AgCrSeTe [R3m] was studied in PET-OMat-S (machine-learned potential), where its volume of the conventional unit cell (hexagonal axes, 12 atoms) equals 335.6 Å³ and its volume per atom equals 27.97 Å³.

Cd6Te3S2Se [Cm] was studied in r²SCAN, where its unit-cell volume equals 734.5 Å³ and its number of formula units Z equals 2.

Al3Ga2N3Sb2 [R3m] was studied in LDA, where its conventional cell volume (hexagonal axes) equals 486.4 Å³ and its number of formula units Z equals 3.

Within optB88-vdW, MoSeTe [Pm] is found to have a unit cell volume of 149.6 Å³, a number of formula units Z of 2 and a volume per atom of 24.94 Å³.

SbI [P63/mmc] was studied in GGA-PBEsol, where its unit cell volume (4 atoms) equals 118.0 Å³.

Within r²SCAN, Cs2AuCuO2 [C2/m] is found to have a conventional cell volume of 338.0 Å³ and a number of atoms in the cell of 12.

Within PET-OMAD-S (machine-learned potential), the Zr-W compound Zr5W4 [I4/mmm] is found to have a volume of the unit cell (18 atoms) of 338.6 Å³.

Within HSE06, ScSbO4 [P21/c] is found to have a conventional cell volume of 276.5 Å³ and a number of atoms in the cell of 24.